Computed values

Within PET-OMat-S (machine-learned potential), Be3CdZn2S6 (space group P3m1) is found to have a lowest optical phonon at the zone centre (negative if imaginary) of 37.84 cm⁻¹, a mean lattice thermal conductivity at 300 K of 8.255 W/(m K), a lattice thermal conductivity across the c axis at 300 K of 10.44 W/(m K), a lattice thermal conductivity along the c axis at 300 K of 3.877 W/(m K) and a mean lattice thermal conductivity at 300 K with a single isotope of each element of 8.593 W/(m K). TaAu5 (space group C2/m) was studied in r2SCAN, where its lowest optical phonon at the zone centre (negative if imaginary) equals 33.40 cm⁻¹. In2GaN3 (space group P3m1, trigonal) was studied in MACE-MPA-0 (machine-learned potential), where its lowest optical phonon at the zone centre (negative if imaginary) equals 47.09 cm⁻¹. Within PBEsol, Pt2NiSi6 (space group P-3m1, trigonal) is found to have a lowest optical phonon at the zone centre (negative if imaginary) of 51.85 cm⁻¹, a resistivity from phonons at 300 K (in the basal plane) of 18.52 μΩ cm, a resistivity from phonons at 300 K (along c) of 26.98 μΩ cm, an electron-phonon coupling constant λ of 0.392 and an electrons' mean free path at 300 K of 8.751 nm. wolframite-type InNbO4 (at 8 GPa) was studied in r2SCAN, where its lowest optical phonon at the zone centre (negative if imaginary) equals 122.4 cm⁻¹. Mg3Zn2O5 (space group C2/m) (+1.5% biaxial strain in the (010) plane, other dimensions held) was studied in PBEsol, where its lowest optical phonon at the zone centre (negative if imaginary) equals 126.5 cm⁻¹. Cu2Te (space group P4_32_12, tetragonal) was studied in PBEsol, where its lowest optical phonon at the zone centre (negative if imaginary) equals 20.00 cm⁻¹. Within PBEsol, NbNi4Ga (space group C2/m) (-1% biaxial strain in the (010) plane) is found to have a lowest optical phonon at the zone centre (negative if imaginary) of 123.6 cm⁻¹. Within r2SCAN, stannite Ag2ZnSnTe4 is found to have a lowest optical phonon at the zone centre (negative if imaginary) of 33.84 cm⁻¹, a mean lattice thermal conductivity at 300 K of 1.885 W/(m K), a lattice thermal conductivity across the c axis at 300 K of 2.030 W/(m K), a lattice thermal conductivity along the c axis at 300 K of 1.593 W/(m K) and a mean lattice thermal conductivity at 300 K with a single isotope of each element of 1.896 W/(m K). Within PBEsol, TlInRuH6 (space group P312, trigonal) is found to have a lowest optical phonon at the zone centre (negative if imaginary) of 53.35 cm⁻¹. Al4NPAs2 (space group P-42m, tetragonal) ((001) biaxial strain, ε = -1%) was studied in PET-MAD-S 1.6 (machine-learned potential), where its lowest optical phonon at the zone centre (negative if imaginary) equals 120.3 cm⁻¹. Within SevenNet-l3i5 (machine-learned potential), Ca2Au2PSb (space group P3m1, trigonal) (at 3 GPa) is found to have a lowest optical phonon at the zone centre (negative if imaginary) of 56.02 cm⁻¹.